Calculations on Ti8Au2C3N3 (P-3m1) with DFT (r2SCAN) yield a stiffness coefficient c11 of 412 GPa, a stiffness coefficient c12 of 121 GPa, a stiffness coefficient c13 of 122 GPa, a stiffness coefficient c33 of 396 GPa, a stiffness coefficient c44 of 88.8 GPa and a stiffness coefficient c14 of -1.6 GPa. With DFT (r2SCAN), we obtain for trigonal intermetallic ScMgIr2Ga2 (P-3m1) a stiffness coefficient c11 of 285 GPa, a stiffness coefficient c12 of 126 GPa, a stiffness coefficient c13 of 78.8 GPa, a stiffness coefficient c33 of 107 GPa, a stiffness coefficient c44 of 70.1 GPa and a stiffness coefficient c14 of 31.9 GPa. Calculations on hexagonal intermetallic La2Mg17 (P63/mmc) with DFT (r2SCAN) yield a stiffness coefficient c11 of 81.2 GPa, a stiffness coefficient c12 of 23.2 GPa, a stiffness coefficient c13 of 15.7 GPa, a stiffness coefficient c33 of 89.3 GPa and a stiffness coefficient c44 of 29.3 GPa. Calculations on trigonal La3Ga3Al2SnO14 (P321) with DFT (r2SCAN) yield a stiffness coefficient c11 of 189 GPa, a stiffness coefficient c12 of 104 GPa, a stiffness coefficient c13 of 104 GPa, a stiffness coefficient c33 of 262 GPa, a stiffness coefficient c44 of 53.0 GPa and a stiffness coefficient c14 of -6.6 GPa. With r²SCAN+U, we obtain for SrFeF5 (P21/c) a stiffness coefficient c11 of 134 GPa, a stiffness coefficient c12 of 36.3 GPa, a stiffness coefficient c13 of 33.0 GPa, a stiffness coefficient c22 of 113 GPa, a stiffness coefficient c23 of 29.1 GPa and a stiffness coefficient c33 of 130 GPa. Calculations on Ba2LaAg5S6 (C2/m) with DFT (r2SCAN) yield a stiffness coefficient c44 of 16.0 GPa, a stiffness coefficient c55 of 22.0 GPa, a stiffness coefficient c66 of 28.6 GPa, a stiffness coefficient c15 of 7.6 GPa, a stiffness coefficient c25 of -1.9 GPa and a stiffness coefficient c35 of 11.9 GPa. Calculations on tetragonal intermetallic Ti5Ru4In (P4/mmm) with DFT (r2SCAN) yield a stiffness coefficient c11 of 381 GPa, a stiffness coefficient c12 of 85.0 GPa, a stiffness coefficient c13 of 132 GPa, a stiffness coefficient c33 of 205 GPa, a stiffness coefficient c44 of 93.7 GPa and a stiffness coefficient c66 of 89.7 GPa. Calculations on orthorhombic magnesium phosphide MgP2 (Cmce) with DFT (r2SCAN) yield a stiffness coefficient c44 of 44.2 GPa, a stiffness coefficient c55 of 48.8 GPa and a stiffness coefficient c66 of 37.9 GPa. Calculations on tetragonal intermetallic Ti2PtIn (P4/mmm) with DFT (r2SCAN) yield a stiffness coefficient c11 of 182 GPa, a stiffness coefficient c12 of 140 GPa, a stiffness coefficient c13 of 121 GPa, a stiffness coefficient c33 of 205 GPa, a stiffness coefficient c44 of 88.3 GPa and a stiffness coefficient c66 of 88.8 GPa. Calculations on tetragonal intermetallic Ca3MgIn12 (P4/mmm) with DFT (r2SCAN) yield a stiffness coefficient c11 of 66.3 GPa, a stiffness coefficient c12 of 32.6 GPa, a stiffness coefficient c13 of 30.0 GPa, a stiffness coefficient c33 of 64.2 GPa, a stiffness coefficient c44 of 22.3 GPa and a stiffness coefficient c66 of 23.4 GPa. Calculations on Ti3Ir3Ge2Si (P-62m) with DFT (r2SCAN) yield a stiffness coefficient c11 of 387 GPa, a stiffness coefficient c12 of 168 GPa, a stiffness coefficient c13 of 140 GPa, a stiffness coefficient c33 of 323 GPa and a stiffness coefficient c44 of 96.3 GPa. Calculations on BaAl2Ge2O8 (C2/c) with DFT (r2SCAN) yield a stiffness coefficient c11 of 133 GPa, a stiffness coefficient c12 of 40.8 GPa, a stiffness coefficient c13 of 64.0 GPa, a stiffness coefficient c22 of 164 GPa, a stiffness coefficient c23 of 51.5 GPa and a stiffness coefficient c33 of 110 GPa.